{"compound": "tetragonal Ga2SiSe", "space_group": "I-42d, #122", "method": "GGA-PBEsol", "electron band mass [m0]": 0.07}